When orthorhombic ScZn₂Ga [Cmc2₁] is calculated with r²SCAN, the density is 6.03 g/cm³, the energy above competing phases is 77 meV/atom, the cohesive energy is 2.85 eV/atom and the states at Fermi level is 0.32 per eV per atom.

We ran r2SCAN+rVV10 on tetragonal KLaZn₂Sb₂O [P4/nmm] and found that its density is 5.69 g/cm³, its energy above competing phases is 42 meV/atom, its cohesive energy is 3.72 eV/atom and its states at Fermi level is 0.05 per eV per atom.

We ran r²SCAN on Ta-Y glass (50 at.% Y, balance Ta) (remark: a learned potential made the glass) and found that its density is 8.82 g/cm³.

When tetragonal La₆ScMg [P4/mmm] is calculated with r²SCAN, the density is 5.42 g/cm³.

When a disordered solid solution of Sn₀.₇₅Ir₀.₂₅O₂ [P4₂/mnm] is calculated with r²SCAN, the density is 7.97 g/cm³.

We ran r2SCAN+rVV10 on YAg3Te3 [R-3] and found that its density is 6.97 g/cm³, its energy above competing phases is 11 meV/atom and its cohesive energy is 3.69 eV/atom.

We ran r²SCAN on orthorhombic Y₃MgSn₂ [Pnma] and found that its density is 5.36 g/cm³, its energy above competing phases is 92 meV/atom, its cohesive energy is 4.09 eV/atom and its states at Fermi level is 0.47 per eV per atom.

We ran r2SCAN+U on pre-perovskite PbTiO₃ and found that its density is 6.81 g/cm³ and its energy above competing phases is 7 meV/atom. Experiment gives PbTiO3 (P4mm) a density of 7.9 g/cm³ (single crystal).

We ran r2SCAN+rVV10 on Si₀.₇₃La₀.₂₇O₁.₈₇ glass (remark: a learned potential made the glass) and found that its density is 3.57 g/cm³.

We ran r2SCAN+rVV10 on silicon boron oxynitride glass (B/(Si+B) = 0.21, N/(N+O) = 0.24) (remark: a learned potential made the glass) and found that its density is 2.251 g/cm³, its Young's modulus is 79.556 GPa, its mean coordination of the cations is 3.746, its mean bond length is 1.613 Å and its formation energy is -2.339 eV/atom.

When Hf₀.₄₃Zr₀.₃₉Ta₀.₁₈O₂.₀₉ glass is calculated with r2SCAN+rVV10 (remark: a learned potential made the glass), the density is 7.661 g/cm³, the Young's modulus is 136.381 GPa, the mean coordination of the cations is 6.378, the mean bond length is 2.096 Å and the formation energy is -3.564 eV/atom.

When Sc2Ni3IrSn4 [P-4m2] is calculated with r²SCAN, the density is 8.29 g/cm³.

We ran r²SCAN on tetragonal Cu₅Co₄Se₈ [P4̄m2] and found that its density is 5.85 g/cm³, its cohesive energy is 3.67 eV/atom and its states at Fermi level is 0.252 per eV per atom.

We ran r²SCAN on tetragonal Al₄PAs₂Sb [I4̄] and found that its density is 3.589 g/cm³, its mean distance to the nearest neighbour is 2.448 Å, its lattice constant a is 5.751 Å, its lattice constant c is 11.48 Å and its mean distance from the Al site to its 4 nearest neighbours is 2.492 Å.

We ran r²SCAN on tetragonal NiPd₅Zn₄ [P4/mmm] and found that its density is 10.3 g/cm³.

We ran r²SCAN on cubic Sc₄P₃S [Pm3̄m] and found that its density is 3.42 g/cm³, its energy above competing phases is 4 meV/atom, its cohesive energy is 5.51 eV/atom and its states at Fermi level is 0.22 per eV per atom.

We ran r2SCAN+rVV10 on In₀.₉Zn₀.₁Ox glass (remark: a learned potential made the glass) and found that its density is 6.67 g/cm³.

We ran r²SCAN on tetragonal Ba₂Pt₄ZnGe₃ [P4̄m2] and found that its density is 10.7 g/cm³.

We ran r²SCAN on tetragonal Ba₃Ca₅ [P4mm] and found that its density is 2.48 g/cm³.

When tetragonal LaNi₃Al₂ [P4/nmm] is calculated with r²SCAN, the density is 5.97 g/cm³, the cohesive energy is 4.58 eV/atom and the states at Fermi level is 0.608 per eV per atom.

We ran r²SCAN on Nb4W3Mn [P4/mmm] and found that its density is 12.3 g/cm³.

We ran r²SCAN on MoP [P-6m2] and found that its density is 7.31 g/cm³, its energy above competing phases is -114 meV/atom, its cohesive energy is 5.22 eV/atom and its states at Fermi level is 0.37 per eV per atom. In the lab, MoP (P-6m2) shows a density of 7.34 g/cm³.

We ran r²SCAN on Cd4ZnO5 [R3m] and found that its density is 6.44 g/cm³, its energy above competing phases is 110 meV/atom and its cohesive energy is 3.22 eV/atom.

We ran r2SCAN+U on cubic RbAgNiF₆ [F4̄3m] and found that its density is 4.54 g/cm³ and its energy above competing phases is 64 meV/atom.

We ran r2SCAN+rVV10 on amorphous Al60P28B12 oxide (remark: a learned potential made the glass) and found that its density is 2.689 g/cm³, its Young's modulus is 95.999 GPa, its mean coordination of the cations is 4.167, its mean bond length is 1.686 Å and its formation energy is -2.894 eV/atom.

We ran r2SCAN+rVV10 on Zn₀.₆₆W₀.₁₈Mg₀.₀₉Ga₀.₀₇O₁.₄ glass (remark: a learned potential made the glass) and found that its density is 5.78 g/cm³.

When trigonal CaAl₂C₂ [P3̄m1] is calculated with r²SCAN, the density is 3.02 g/cm³, the energy above competing phases is -87 meV/atom and the cohesive energy is 5.25 eV/atom.

We ran r2SCAN+U on triclinic Y₂Mo₄O₁₅ [P1̄] (spin-unpolarized) and found that its density is 4.27 g/cm³.

When trigonal Rh₂SiB [P3̄m1] is calculated with r²SCAN, the density is 8.37 g/cm³, the energy above competing phases is 256 meV/atom, the cohesive energy is 5.82 eV/atom and the states at Fermi level is 0.31 per eV per atom.

When cubic Ba₂CaIrO₆ [Fm3̄m] is calculated with r²SCAN, the density is 6.83 g/cm³, the energy above competing phases is -96 meV/atom and the cohesive energy is 5.43 eV/atom.

We ran r2SCAN+rVV10 on Al₀.₅₃Hf₀.₂₁Sc₀.₂Si₀.₀₆O₁.₆₄ glass (remark: a learned potential made the glass) and found that its density is 4.861 g/cm³, its Young's modulus is 139.640 GPa, its mean coordination of the cations is 5.187, its mean bond length is 1.947 Å and its formation energy is -3.427 eV/atom.

We ran r2SCAN+rVV10 on In₀.₄₁Sn₀.₂₃Zn₀.₂₂W₀.₁₄O₁.₇₂ glass (remark: a learned potential made the glass) and found that its density is 6.686 g/cm³, its Young's modulus is 98.6 GPa, its mean coordination of the cations is 5.44, its mean bond length is 2.071 Å and its formation energy is -1.84 eV/atom.